Simulation summary

When niobium rhenium boride (NbRe₂B) (Pnma, orthorhombic) is calculated with r2SCAN, the unit-cell volume is 209.8 Å³ and the number of atoms in the cell is 16.

When barium manganese nickel phosphide (Ba₃Mn₄Ni₂P₆) (P3̄m1, trigonal) is calculated with r2SCAN, the unit-cell volume is 318.9 Å³ and the number of atoms in the cell is 15.

When platinum monogermanide (P2₁3, cubic) is calculated with MACE-MPA-0 (machine-learned potential), the unit-cell volume (Z = 4) is 132.7 Å³.

We ran r2SCAN+rVV10 on PdPt₂Se₃Te₃ (R3, rhombohedral) and found that its unit-cell volume (hexagonal axes) is 604.5 Å³, its number of formula units Z is 3 and its volume per atom is 22.39 Å³.

We ran r2SCAN on Au₄Cu₂PbTe₈Zr (Amm2, orthorhombic) and found that its unit-cell volume (Z = 2) is 984.4 Å³.

We ran r2SCAN on Ca₂CsLiO₁₀Re₂ (Cmcm, orthorhombic) and found that its unit-cell volume is 1048 Å³, its number of formula units Z is 4 and its volume per atom is 16.38 Å³.

We ran r2SCAN+rVV10 on LiCd2Al5Te10 (I-4) and found that its unit-cell volume is 2288 Å³ and its number of atoms in the cell is 72.

We ran SevenNet-l3i5 (machine-learned potential) on ordered Sn₀.₅Si₀.₅O₂ (P2₁, monoclinic) and found that its unit-cell volume is 227.0 Å³, its number of atoms in the cell is 12 and its volume per atom is 18.92 Å³.

When ordered Sc₀.₅Ga₀.₅N (R3̄m, rhombohedral) is calculated with PBEsol, the unit-cell volume (hexagonal axes) is 123.6 Å³ and the number of atoms in the cell is 12.

We ran PBEsol on simple cubic silicon and found that its unit-cell volume is 15.91 Å³ and its number of atoms in the cell is 1.

When copper zirconium tin sulfide (Cu₄ZrSnS₆) (Cm, monoclinic) is calculated with r2SCAN, the unit-cell volume (Z = 2) is 478.4 Å³.

We ran r2SCAN+rVV10 on scandium indium sulfide (ScInS₂) (R3̄m, rhombohedral) and found that its unit-cell volume (hexagonal axes) is 267.2 Å³ and its number of formula units Z is 3.

We ran HSE06 on strontium silver sulfide (SrAg₂S₂) (I4₁/amd, tetragonal) and found that its unit-cell volume (Z = 4) is 486.0 Å³.

When Mg₆CuGa₂ intermetallic (P6̄2m, hexagonal) is calculated with HSE06, the unit-cell volume (9 atoms) is 174.0 Å³ and the volume per atom is 19.33 Å³.

When LaAuZnAl₂ intermetallic (I4̄m2, tetragonal) is calculated with r2SCAN+D4, the unit-cell volume is 203.5 Å³ and the number of atoms in the cell is 10.

When VRuFeIn intermetallic (F4̄3m, cubic) is calculated with r2SCAN (remark: doubtful: a missing or small moment may come from starting with too little spin, or none), the unit-cell volume is 223.5 Å³, the number of atoms in the cell is 16 and the volume per atom is 13.97 Å³.

We ran PBEsol on BrSbSr (Fdd2, orthorhombic) and found that its unit-cell volume (Z = 8) is 802.5 Å³.

When Pd8AgTe2 (C2/m) is calculated with r2SCAN, the unit-cell volume (Z = 2) is 372.9 Å³.

When barium cerium plutonium oxide (Ba₃CePu₂O₉) (P3̄m1, trigonal) is calculated with r2SCAN+U, the unit-cell volume (Z = 1) is 260.1 Å³.

We ran PET-MAD-S 1.6+D3(BJ) (machine-learned potential) on GeS₄Zn₂ (I4̄2m, tetragonal) and found that its unit-cell volume is 291.1 Å³ and its number of formula units Z is 2.

We ran PBEsol on Hf₂ZnAl intermetallic (Pmmm, orthorhombic) and found that its unit-cell volume (Z = 1) is 71.17 Å³ and its volume per atom is 17.79 Å³.

We ran r2SCAN on AgSe2 (Pa-3) and found that its unit-cell volume (12 atoms) is 277.0 Å³ and its volume per atom is 23.08 Å³.

When magnesium zinc oxide (Mg₂ZnO₃) (I4/mmm, tetragonal) is calculated with r2SCAN, the unit-cell volume (12 atoms) is 113.1 Å³.

We ran MACE-MPA-0 (machine-learned potential) on copper bismuth oxide (CuBiO₂) (P4mm, tetragonal) and found that its unit-cell volume is 61.74 Å³ and its number of atoms in the cell is 4.

When hafnium tin telluride (HfSnTe₄) (Cmc2₁, orthorhombic) is calculated with rev-vdW-DF2, the unit-cell volume is 754.3 Å³, the number of atoms in the cell is 24 and the volume per atom is 31.43 Å³.

When AgB₄C₄Ga (P2/m, monoclinic) is calculated with PET-OMat-S (machine-learned potential), the unit-cell volume is 105.6 Å³ and the number of formula units Z is 1.

When rubidium cobalt oxide (RbCoO₂) (I4̄2d, tetragonal) is calculated with r2SCAN, the unit-cell volume is 253.9 Å³ and the number of formula units Z is 4.

We ran PBEsol on As₂Mg₄S (P3m1, trigonal) and found that its unit-cell volume is 187.6 Å³ and its number of formula units Z is 1.

We ran PET-OMat-S (machine-learned potential) on Ge₃Ni₂Pd₂Si (Pm, monoclinic) and found that its unit-cell volume is 118.8 Å³ and its number of formula units Z is 1.

When monoclinic ZrO2 (P21/c) is calculated with MACE-MPA-0+D3(BJ) (machine-learned potential), the unit-cell volume (12 atoms) is 145.0 Å³.

We ran SevenNet-0 (machine-learned potential) on CoPdNi2 (I4/mmm) and found that its unit-cell volume (Z = 2) is 97.07 Å³ and its volume per atom is 12.13 Å³.

We ran HISS on TiNi₅ intermetallic (Cmmm, orthorhombic) and found that its unit-cell volume (12 atoms) is 130.9 Å³.